PdSn [No. 221], wavelength: 633, thickness: 10
functional: PBE, for the best-conducting or the mean polarisation
ħω_p of the lowest plasmon (most conductive polarisation or polarisation average): 10.57 eV

PdGe [No. 221], wavelength: 800, thickness: 10
functional: PBEsol, for the best-conducting or the mean polarisation
ħω_p of the lowest plasmon (most conductive polarisation or polarisation average): 11.52 eV

Ti3Pd5 [No. 123]
functional: r²SCAN, for the best-conducting or the mean polarisation
remark: above a zero of ε1 at 1.42 eV that is too damped to count
ħω_p of the lowest plasmon (most conductive polarisation or polarisation average): 10.89 eV

HgTe [No. 221]
functional: r²SCAN+rVV10, for the best-conducting or the mean polarisation
ħω_p of the lowest plasmon (most conductive polarisation or polarisation average): 11.35 eV

TiPd3In2 [No. 164]
functional: r²SCAN, for the best-conducting or the mean polarisation
remark: above a zero of ε1 at 0.47 eV that is too damped to count
ħω_p of the lowest plasmon (most conductive polarisation or polarisation average): 12.13 eV

ScGa3Al2 [No. 99]
functional: r²SCAN, for the best-conducting or the mean polarisation
ħω_p of the lowest plasmon (most conductive polarisation or polarisation average): 15.13 eV

LiNiSb [No. 166], wavelength: 633, thickness: 10
functional: PBEsol, for the best-conducting or the mean polarisation
ħω_p of the lowest plasmon (most conductive polarisation or polarisation average): 14.69 eV

BaCu6P2 [No. 123]
functional: r²SCAN, for the best-conducting or the mean polarisation
remark: above a zero of ε1 at 1.60 eV that is too damped to count
ħω_p of the lowest plasmon (most conductive polarisation or polarisation average): 12.77 eV

BaTl2Sb [No. 123], wavelength: 633, thickness: 10
functional: PBEsol, for the best-conducting or the mean polarisation
ħω_p of the lowest plasmon (most conductive polarisation or polarisation average): 10.35 eV

C15 SrPd2
functional: r²SCAN, for the best-conducting or the mean polarisation
remark: above a zero of ε1 at 0.40 eV that is too damped to count
ħω_p of the lowest plasmon (most conductive polarisation or polarisation average): 8.02 eV

LiMgHg [No. 194]
functional: r²SCAN, for the best-conducting or the mean polarisation
ħω_p of the lowest plasmon (most conductive polarisation or polarisation average): 10.31 eV

Ba5Mg30P7 [P4/mmm], wavelength: 532, thickness: 10
functional: PBEsol, for the best-conducting or the mean polarisation
ħω_p of the lowest plasmon (most conductive polarisation or polarisation average): 11.13 eV